At the r2SCAN+rVV10 level, ClF₃ (chlorine trifluoride) (P1̄) shows a cell volume V (Z = 2) of 113.4 Å³ and a volume per atom of 14.17 Å³.